Simulation summary

## Cd2ZnTe3 in Cc
HSE06 + spin-orbit coupling results
undoped Seebeck coefficient at 900 K in the density-of-states scattering model: -818 uV/K

## monoclinic B₄Ni₃O₁₂Pa in No. 5
r2SCAN+U results
E_form: -2.32 eV atom⁻¹

## trigonal AsCdF₆Rb in No. 149
r2SCAN results
ab-plane effective electron mass: 14 m₀
electron m* (∥ c): 1.8 m₀

## cubic PRhSe in No. 198, CB electrons
HSE06 + spin-orbit coupling results
maximum power factor per unit relaxation time (PF/τ) at 300 K: 33 ×10¹⁰ W/(m K² s)
maximum power factor per unit relaxation time (PF/τ) at 600 K: 77 ×10¹⁰ W/(m K² s)
maximum power factor per unit relaxation time (PF/τ) at 900 K: 110 ×10¹⁰ W/(m K² s)

## orthorhombic Al₂MnO₈W in No. 65, (010) facet, 9.7 Å slab
PET-OMat-S (machine-learned potential) results
surface energy γ: 0.36 J/m²

## tetragonal lead fluorosilicate in No. 132, (112) facet
r2SCAN+rVV10 results
surface energy γ: 0.43 J/m²

## monoclinic BaMgMoO₅ in No. 14
r2SCAN results
atomic volume: 14.8 Å³ per atom

## film of hexagonal ruthenium(0001) on hexagonal zirconium(0001)
r2SCAN+rVV10 results
work per unit area to separate the interface into two free surfaces: 5.24 J/m²
minimum atom–atom distance between film and substrate: 2.51 Å
contact potential difference Φ(Ru) − Φ(Zr): 0.578 eV